At the HSE12s level, trigonal Ti3ZrB2S2 (space group P3m1) shows a unit cell volume of 110.4 Å³, a number of formula units Z of 1 and a volume per atom of 13.79 Å³.
At the r²SCAN+rVV10 level, Hg2SnGeAs2P2 (space group C2) shows a unit cell volume of 400.2 Å³ and a number of formula units Z of 2.
At the EAM (force field) level, trigonal CuAl (space group P3m1) (remark: doubtful: it relaxed to a cell whose proportions differ from the given one's by over 8%) shows a volume of the conventional unit cell (6 atoms) of 86.09 Å³ and a volume per atom of 14.35 Å³.
At the r²SCAN+D4 level, orthorhombic SiPH6I (space group Cmc21) shows a volume of the unit cell of 602.3 Å³ and a number of formula units Z of 4.
At the PBEsol level, cubic Nb3TaB4 (space group Pm-3m) shows a conventional cell volume of 95.57 Å³ and a number of formula units Z of 1.
At the PBEsol level, orthorhombic AgSbSn (space group Amm2) shows a cell volume V of 141.7 Å³ and a number of formula units Z of 2.
According to r²SCAN+rVV10, GeTeCl2 (space group P21/m) has a volume of the unit cell (Z = 4) of 552.0 Å³ and a volume per atom of 34.50 Å³.
At the LDA level, NpN (space group Fm-3m) shows a conventional cell volume (8 atoms) of 107.6 Å³.
At the PET-MAD-S 1.6 (machine-learned potential) level, tetragonal VGaPb2O6 (space group P4/mmm) shows a volume of the unit cell (Z = 1) of 117.1 Å³ and a volume per atom of 11.71 Å³.
According to r²SCAN+rVV10, monoclinic NbTe3 (space group P21/m) has a unit cell volume of 218.8 Å³ and a number of atoms in the cell of 8.
At the r2SCAN level, Li4TiO4 (space group Cmcm) shows a volume of the unit cell (Z = 4) of 355.0 Å³ and a volume per atom of 9.860 Å³.
At the r2SCAN level, rhombohedral K3SbS3 (potassium thioantimonite) (space group R3m) shows a volume of the unit cell (hexagonal axes, 21 atoms) of 643.9 Å³.
According to r2SCAN, YOsSi (space group P-62m) has a conventional cell volume of 157.6 Å³, a number of atoms in the cell of 9 and a volume per atom of 17.51 Å³.
According to PET-OMat-S (machine-learned potential), trigonal In2PAs (space group P3m1) has a cell volume of 112.1 Å³, a number of atoms in the cell of 4 and a volume per atom of 28.04 Å³.
At the PET-MAD-S 1.6 (machine-learned potential) level, rhombohedral Cd4HgSTe4 (space group R3m) shows a unit-cell volume (hexagonal axes, 30 atoms) of 995.7 Å³.
According to r2SCAN, orthorhombic K2O (dipotassium oxide) (space group Pnma) has a unit cell volume (Z = 4) of 237.2 Å³.
According to r2SCAN, trigonal Hf2Sc2LuCsN6 (space group P-3m1) has a cell volume V (12 atoms) of 163.3 Å³.
At the r2SCAN level, Sc9Mg3O2 (space group P-3m1) shows a conventional cell volume (Z = 1) of 277.9 Å³.
At the r2SCAN level, SnSi7 (space group P-43m) shows a unit-cell volume of 174.2 Å³ and a number of formula units Z of 1.
According to r2SCAN, Mg4Cu4As3P (space group I4mm) has a unit cell volume of 385.2 Å³ and a number of formula units Z of 2.
At the PBEsol level, baddeleyite-type titania (space group P21/c) shows a cell volume V (Z = 4) of 115.0 Å³.
At the r2SCAN level, orthorhombic Na2KRbSeS (space group Imm2) shows a unit cell volume of 683.1 Å³ and a number of formula units Z of 4.
According to PBEsol, tetragonal AgAuBaGe2 (space group I-4m2) has a volume of the unit cell of 220.9 Å³, a number of atoms in the cell of 10 and a volume per atom of 22.09 Å³.
At the HSE06 level, orthorhombic MgLi2BrCl3 (space group Amm2) shows a volume of the unit cell (14 atoms) of 288.7 Å³ and a volume per atom of 20.62 Å³.
At the r²SCAN+rVV10 level, rhombohedral CaSiH (space group R-3m) shows a unit cell volume (hexagonal axes) of 309.8 Å³ and a number of atoms in the cell of 18.
According to HSE06, orthorhombic BeCu2S2 (space group Ibam) has a unit-cell volume (Z = 4) of 297.4 Å³ and a volume per atom of 14.87 Å³.
At the AM05 level, cubic BiCoO3 (space group Pm-3m) (remark: doubtful) shows a cell volume (5 atoms) of 53.50 Å³.
According to r2SCAN, Y6Ni8Zn15 (space group Fm-3m) has a unit-cell volume (Z = 4) of 1830 Å³.
At the r2SCAN level, monoclinic NaHS (sodium hydrogen sulfide) (space group P21/m) shows a unit-cell volume of 101.9 Å³, a number of atoms in the cell of 6 and a volume per atom of 16.98 Å³.
At the PBEsol level, copper aluminate spinel shows a cell volume V of 528.2 Å³ and a number of formula units Z of 8.
At the PBE0 level, Ca6Zr5TiF36 (space group C2/m) shows a volume of the unit cell (96 atoms) of 1840 Å³ and a volume per atom of 19.17 Å³.
According to PBE+U, orthorhombic Mn2O3 (manganese sesquioxide) (space group Pbca) has a unit cell volume of 888.8 Å³, a number of atoms in the cell of 80 and a volume per atom of 11.11 Å³.